Simulation summary

Q: What does r2SCAN+rVV10 give for SnMnSe$_4$ (space group P2/m)?
A: The volume of the conventional unit cell is 144.6 Å³ and the number of formula units Z is 1.

Q: What does r2SCAN-L give for RuTa$_7$ (space group I4/mmm)?
A: The volume of the conventional unit cell is 280.6 Å³ and the number of atoms in the cell is 16.

Task: estimate the HSE06 result for RuMnSr$_2$O$_6$ (space group I4/m).
Answer: volume of the conventional unit cell 238.4 Å³ and number of formula units Z 2

Task: estimate the PBEsol result for Sn$_4$AsI$_5$ (space group C2/m).
Answer: volume of the conventional unit cell 718.6 Å³, number of formula units Z 2 and volume per atom 35.93 Å³

Q: What does HSE06 give for Hf$_2$LiN$_3$ (space group Cmcm)?
A: The volume of the conventional unit cell (Z = 4) is 323.3 Å³ and the volume per atom is 13.47 Å³.

Q: What does r²SCAN give for PtAsO$_4$ (space group I4$_1$md)?
A: The volume of the conventional unit cell (24 atoms) is 259.4 Å³.

Task: estimate the HSE06 result for CrPdRbF$_6$ (space group F$\bar{4}$3m).
Answer: volume of the conventional unit cell (Z = 4) 553.3 Å³ and volume per atom 15.37 Å³

Task: estimate the LDA result for Al$_3$BiO$_6$ (space group C2).
Answer: volume of the conventional unit cell 265.8 Å³, number of atoms in the cell 20 and volume per atom 13.29 Å³

Task: estimate the PET-OMat-S (machine-learned potential) result for MoW$_3$O$_{12}$ (space group P4mm).
Answer: volume of the conventional unit cell 229.1 Å³, number of atoms in the cell 16 and volume per atom 14.32 Å³

Task: estimate the r²SCAN result for Ti$_3$WO$_8$ (space group Immm).
Answer: volume of the conventional unit cell 256.4 Å³, number of formula units Z 2 and volume per atom 10.68 Å³

Task: estimate the vdW-DF2 result for AlScGa$_2$O$_6$ (space group C2/m).
Answer: volume of the conventional unit cell 219.2 Å³ and number of atoms in the cell 20

Task: estimate the CHGNet 0.3.0 (machine-learned potential) result for MnTiPb$_2$O$_6$ (space group P4/mmm).
Answer: volume of the conventional unit cell 122.4 Å³ and number of atoms in the cell 10

Q: What does LDA give for FeSi-type CoGe?
A: The volume of the conventional unit cell (8 atoms) is 93.97 Å³.

Task: estimate the MACE-MPA-0 (machine-learned potential) result for HfHgNSb (space group P3m1) (remark: doubtful: it relaxed to a cell whose proportions differ from the given one's by over 8%).
Answer: volume of the conventional unit cell (Z = 1) 113.3 Å³

Q: What does r2SCAN+D3(BJ) give for ScP$_2$ (space group P6/mmm)?
A: The volume of the conventional unit cell (3 atoms) is 48.71 Å³.

Task: estimate the HSE06 result for MgAl$_2$O$_7$B$_2$ (space group R$\bar{3}$c).
Answer: volume of the conventional unit cell (hexagonal axes) 837.4 Å³ and number of atoms in the cell 72